* AgHgIS [#19]: r²SCAN+rVV10 ΔE$_{f}$ -0.3 eV/atom
* monoclinic Y2O3 [C2/m], no spin: r²SCAN+U ΔE$_{f}$ -3.9 eV/atom; vs measured: Y2O3 (α, Ia-3): formation enthalpy -1905.4 kJ/mol (298 K)
* Cd$_{3}$Mg$_{2}$Se$_{4}$Te [#44]: r²SCAN+D3(BJ)-ATM+SOC ΔE$_{f}$ -1.0 eV/atom
* Ag$_{2}$BaPt [#160]: r²SCAN ΔE$_{f}$ -0.4 eV/atom
* CsCl-type OsTi: r²SCAN ΔE$_{f}$ -0.8 eV/atom
* CsIF6 [R-3m]: LDA ΔE$_{f}$ -2.2 eV/atom
* As$_{3}$PSn$_{4}$Sr$_{4}$ [#8]: MACE-MPA-0 (machine-learned potential) ΔE$_{f}$ -0.6 eV/atom
* Sb$_{2}$SnTe$_{3}$ [#164]: r²SCAN+rVV10 ΔE$_{f}$ -0.1 eV/atom